Simulation summary

At the phonons alone in r2SCAN, at 300 K level, Zr2AlN MAX phase shows a mean free path of electrons at 300 K in r2SCAN, with any correction for spin-orbit coupling of 7.0 nm and a phonon-limited resistivity at 300 K in r2SCAN, with any correction for spin-orbit coupling of 24.60 μΩ cm.